DFT results

KH in Fm-3m by rVV10 => cell volume V 174.5 Å³, number of formula units Z 4
ordered In0.5Al0.5S in C2/c, monoclinic by vdW-DF-C09 => cell volume 361.0 Å³, number of atoms in the cell 16, volume per atom 22.56 Å³
Mg2ZnAsN in P4/mmm, tetragonal by r2SCAN => conventional cell volume (Z = 1) 72.90 Å³, volume per atom 14.58 Å³
InBAl3Sb5 in Imm2, orthorhombic by r2SCAN+SOC => unit-cell volume 562.4 Å³, number of atoms in the cell 20